DFT results

Crystal; Symmetry; Theory; Result
AgPdTe; F4̄3m, No. 216; r²SCAN; "average Bader volume of Ag 19.3 Å^3; average Bader volume of Pd 18.0 Å^3; average Bader volume of Te 27.4 Å^3"
Ti4Zn2N; Fd-3m; r²SCAN; "average Bader volume of Ti 11.7 Å^3; average Bader volume of Zn 18.9 Å^3; average Bader volume of N 12.0 Å^3"